With PBEsol, we obtain for rhombohedral CoPtO$_{2}$ in R$\bar{3}$m (ε$_{biax}$ = +3% in the (10$\bar{1}$0) plane) a softest optical mode frequency at q = 0 (negative if unstable) of 153.4 cm^-1.

With r²SCAN, we obtain for orthorhombic Ag$_{4}$CuRh in Pmmm a softest optical mode frequency at q = 0 (negative if unstable) of 51.66 cm^-1.

With SevenNet-0 (machine-learned potential), we obtain for CdHfN2 in P3m1 a softest optical mode frequency at q = 0 (negative if unstable) of 55.52 cm^-1.

With HSE06, we obtain for trigonal B$_{4}$N$_{2}$PAs in P3m1 (+1.5% [11$\bar{2}$0]/[0001] shear strain) a softest optical mode frequency at q = 0 (negative if unstable) of 135.5 cm^-1.

Calculations on Cu3Au-type MnNi$_{3}$ (at the lattice parameters of Ni$_{3}$Pd) with PET-OMat-S (machine-learned potential) yield a softest optical mode frequency at q = 0 (negative if unstable) of 186.8 cm^-1.

Calculations on Li2TlGaSe4 in I-4 with r²SCAN yield a softest optical mode frequency at q = 0 (negative if unstable) of 57.21 cm^-1, a mean high-frequency relative permittivity of 6.243 and a directionally averaged long-wavelength refractive index of 2.498.

With HSE06, we obtain for θ-Ni$_{2}$Si in P6$_{3}$/mmc a softest optical mode frequency at q = 0 (negative if unstable) of 129.1 cm^-1.

Calculations on triclinic Sn$_{2}$Ba$_{7}$Li$_{2}$P$_{12}$O$_{40}$ in P$\bar{1}$ with MACE-MPA-0 (machine-learned potential) yield a softest optical mode frequency at q = 0 (negative if unstable) of 39.21 cm^-1.

Calculations on Ga2SeTe2 in Imm2 with PBEsol yield a softest optical mode frequency at q = 0 (negative if unstable) of 44.53 cm^-1.

Calculations on CsHSe in Ama2 with PBEsol yield a softest optical mode frequency at q = 0 (negative if unstable) of 32.93 cm^-1, a mean high-frequency relative permittivity of 3.331 and a directionally averaged long-wavelength refractive index of 1.825.

With PBEsol, we obtain for rhombohedral AgSbF$_{6}$ in R$\bar{3}$ (at 3 GPa) a softest optical mode frequency at q = 0 (negative if unstable) of 87.42 cm^-1, a mean high-frequency relative permittivity of 2.722 and a directionally averaged long-wavelength refractive index of 1.650.

Calculations on Ag3VS3Te in R3m with SevenNet-l3i5 (machine-learned potential) yield a softest optical mode frequency at q = 0 (negative if unstable) of 25.43 cm^-1.

Calculations on tetragonal MgCu$_{2}$GeSe$_{4}$ in I$\bar{4}$2m with PBEsol yield a softest optical mode frequency at q = 0 (negative if unstable) of 52.36 cm^-1, an orientation-averaged phonon thermal conductivity at 300 K of 4.581 W/(m·K), a 300 K lattice thermal conductivity (LTC) transverse to the c axis of 4.875 W/(m·K), a lattice contribution to the c-axis thermal conductivity at 300 K of 3.994 W/(m·K) and an orientation-averaged phonon thermal conductivity at 300 K for isotopically pure material of 4.642 W/(m·K).

With PBEsol, we obtain for cubic Cu$_{4}$RuHf in F$\bar{4}$3m a softest optical mode frequency at q = 0 (negative if unstable) of 116.0 cm^-1, a dimensionless electron–phonon coupling λ$_{el}$-ph of 0.366 and an electron mean free path λ (300 K) of 2.968 nm.

With PBEsol, we obtain for rhombohedral Sn$_{4}$GeSe$_{5}$ in R$\bar{3}$m a softest optical mode frequency at q = 0 (negative if unstable) of -31.71 cm^-1.

Calculations on SrCaI4 in P2/m (+2% biaxial strain in the (100) plane, other dimensions held) with HSE06+D3 yield a softest optical mode frequency at q = 0 (negative if unstable) of 33.99 cm^-1.

Calculations on rhombohedral SiGe$_{3}$ in R3m (ε$_{biax}$ = +3% in the (0001) plane) with r²SCAN yield a softest optical mode frequency at q = 0 (negative if unstable) of 58.54 cm^-1.

With PBEsol+U+D3(BJ)-ATM, we obtain for LuScCu2O2Te2 in P4mm (on the lattice of LuScCu2O2Se2) a softest optical mode frequency at q = 0 (negative if unstable) of 85.08 cm^-1.

Calculations on Y2PdZnAl4 in Amm2 with PET-OMat-S (machine-learned potential) yield a softest optical mode frequency at q = 0 (negative if unstable) of 88.24 cm^-1.

With PBEsol, we obtain for tetragonal AuRb$_{5}$O$_{2}$Te in P4/mmm (at the lattice parameters of Rb$_{5}$AgO$_{2}$Te) a softest optical mode frequency at q = 0 (negative if unstable) of 43.61 cm^-1.

With PBEsol, we obtain for orthorhombic W$_{5}$Ta in Cmmm a softest optical mode frequency at q = 0 (negative if unstable) of 149.3 cm^-1.

Calculations on W2TiMoSe8 in Pmm2 (+0.75% shear strain between [010] and [100]) with rVV10 yield a softest optical mode frequency at q = 0 (negative if unstable) of 20.38 cm^-1.

With r²SCAN, we obtain for orthorhombic InPt$_{2}$Mg in Pmm2 a softest optical mode frequency at q = 0 (negative if unstable) of 32.77 cm^-1.

With r2SCAN+D3(BJ), we obtain for monoclinic Y$_{2}$H$_{2}$SeS$_{3}$ in Pm (-1.5% uniaxial deformation along [010]) a softest optical mode frequency at q = 0 (negative if unstable) of 62.54 cm^-1.